Simulation summary

According to DFT (r2SCAN), W3PdB3 (space group Cmcm) has an average Bader charge of W of 0.88 e, an average Bader charge of Pd of -0.62 e and an average Bader charge of B of -0.67 e. At the r2SCAN+U level, Ac1 Mg1 O6 Pu1 (space group P312, #149) shows an average Bader charge of Mg of 1.76 e, an average Bader charge of Ac of 2.41 e, an average Bader charge of Pu of 2.75 e and an average Bader charge of O of -1.16 e. According to r2SCAN+rVV10, Cs1 Ge1 Li1 P2 (space group C2/m, #12) has an average Bader charge of Cs of 0.75 e, an average Bader charge of Li of 0.86 e, an average Bader charge of Ge of 0.66 e and an average Bader charge of P of -1.14 e. At the DFT (r2SCAN) level, Li3 Sn4 Zn2 (space group P63/mmc, #194) shows an average Bader charge of Li of 0.88 e, an average Bader charge of Zn of -0.24 e and an average Bader charge of Sn of -0.54 e. At the r2SCAN+U level, Th2S3-type titanium sesquioxide shows an average Bader charge of Ti of 1.98 e and an average Bader charge of O of -1.32 e. According to r2SCAN+rVV10, Bi2 Ce1 Cs3 S6 (space group C2/m, #12) has an average Bader charge of Cs of 0.79 e, an average Bader charge of Ce of 1.88 e, an average Bader charge of Bi of 1.38 e and an average Bader charge of S of -1.17 e. At the DFT (r2SCAN) level, Li5 O6 Re1 (space group C2/m, #12) shows an average Bader charge of Li of 0.90 e, an average Bader charge of Re of 3.10 e and an average Bader charge of O of -1.27 e. According to DFT (r2SCAN), Ba3CeSn2O9 (space group P-3m1) has an average Bader charge of Ba of 1.59 e, an average Bader charge of Ce of 2.32 e, an average Bader charge of Sn of 2.55 e and an average Bader charge of O of -1.35 e. At the DFT (r2SCAN) level, Ga2 Hf1 Pd9 (space group P4/mmm, #123) shows an average Bader charge of Hf of 1.87 e, an average Bader charge of Pd of -0.35 e and an average Bader charge of Ga of 0.66 e. According to DFT (r2SCAN), Sr2AuN (space group R3m) has an average Bader charge of Sr of 1.40 e, an average Bader charge of Au of -0.86 e and an average Bader charge of N of -1.93 e. According to DFT (r2SCAN), Sr2Ag2Zn (space group C2/m) has an average Bader charge of Sr of 1.30 e, an average Bader charge of Ag of -1.11 e and an average Bader charge of Zn of -0.40 e. According to DFT (r2SCAN), Au2 Sn2 Sr1 (space group C2/m, #12) has an average Bader charge of Sr of 1.45 e, an average Bader charge of Au of -0.89 e and an average Bader charge of Sn of 0.16 e. At the DFT (r2SCAN) level, Ag1 Rh5 S8 (space group F-43m, #216) shows an average Bader charge of Ag of 0.45 e, an average Bader charge of Rh of 0.59 e and an average Bader charge of S of -0.42 e. According to DFT (r2SCAN), Co3 Ni1 (space group Pmm2, #25) has an average Bader charge of Co of 0.06 e and an average Bader charge of Ni of -0.17 e. According to DFT (r2SCAN), Al1 F5 Li1 Na1 (space group C2/c, #15) has an average Bader charge of Na of 0.92 e, an average Bader charge of Li of 0.91 e, an average Bader charge of Al of 2.64 e and an average Bader charge of F of -0.89 e. At the DFT (r2SCAN) level, Al2 Au8 Ga1 (space group C2/m, #12) shows an average Bader charge of Au of -0.59 e, an average Bader charge of Ga of 0.75 e and an average Bader charge of Al of 2.00 e. According to DFT (r2SCAN), Bi2 In1 Pt2 (space group P21/m, #11) has an average Bader charge of Pt of -0.91 e, an average Bader charge of In of 0.82 e and an average Bader charge of Bi of 0.50 e. According to DFT (r2SCAN), As1 Fe1 Pt5 (space group P4/mmm, #123) has an average Bader charge of Fe of 1.11 e, an average Bader charge of Pt of -0.30 e and an average Bader charge of As of 0.40 e. According to DFT (r2SCAN), Ni3Al2 (space group P63/mmc) has an average Bader charge of Ni of -1.25 e and an average Bader charge of Al of 1.87 e. According to DFT (r2SCAN), C2 Sb1 Sc4 (space group Cmcm, #63) has an average Bader charge of Sc of 1.56 e, an average Bader charge of C of -2.23 e and an average Bader charge of Sb of -1.73 e. At the DFT (r2SCAN) level, Ga1 Pd1 Sr1 (space group P21/c, #14) shows an average Bader charge of Sr of 1.37 e, an average Bader charge of Pd of -1.08 e and an average Bader charge of Ga of -0.28 e. At the r2SCAN+U level, MgCrP2O7 (space group P-1) shows an average Bader charge of Mg of 1.79 e, an average Bader charge of Cr of 1.54 e, an average Bader charge of P of 3.89 e and an average Bader charge of O of -1.59 e. At the r2SCAN+rVV10 level, Br8 K1 Sb1 Sr2 (space group P2/m, #10) shows an average Bader charge of K of 0.84 e, an average Bader charge of Sr of 1.60 e, an average Bader charge of Sb of 1.48 e and an average Bader charge of Br of -0.69 e. According to DFT (r2SCAN), N2 Sc1 Y1 (space group R-3m, #166) has an average Bader charge of Y of 1.94 e, an average Bader charge of Sc of 1.90 e and an average Bader charge of N of -1.92 e. According to DFT (r2SCAN), SrIrB (space group Cmce) has an average Bader charge of Sr of 1.40 e, an average Bader charge of Ir of -1.29 e and an average Bader charge of B of -0.11 e. According to r2SCAN+rVV10, As1 Se2 (space group C2/m, #12) has an average Bader charge of As of 0.63 e and an average Bader charge of Se of -0.32 e. At the r2SCAN+rVV10 level, C6H8N2O6 (space group P-1, #2) shows an average Bader charge of C of 0.98 e, an average Bader charge of H of 0.52 e, an average Bader charge of O of -1.25 e and an average Bader charge of N of -1.28 e. At the DFT (r2SCAN) level, Al5 Sc3 (space group Cmcm, #63) shows an average Bader charge of Sc of 1.36 e and an average Bader charge of Al of -0.82 e. At the DFT (r2SCAN) level, Ag1 Pt1 Sr2 Zn6 (space group C2/m, #12) shows an average Bader charge of Sr of 1.41 e, an average Bader charge of Pt of -1.30 e, an average Bader charge of Ag of -0.66 e and an average Bader charge of Zn of -0.14 e. At the DFT (r2SCAN) level, Ga1 Mn1 Pt1 Rh1 (space group Pmmm, #47) shows an average Bader charge of Mn of 0.95 e, an average Bader charge of Rh of -0.56 e, an average Bader charge of Pt of -1.03 e and an average Bader charge of Ga of 0.64 e. According to DFT (r2SCAN), I6 K2 O18 Pt1 (space group R-3, #148) has an average Bader charge of K of 0.90 e, an average Bader charge of Pt of 1.71 e, an average Bader charge of I of 2.68 e and an average Bader charge of O of -1.09 e. At the DFT (r2SCAN) level, Ni6InSb (space group Pmm2) shows an average Bader charge of Ni of -0.14 e, an average Bader charge of In of 0.53 e and an average Bader charge of Sb of 0.30 e.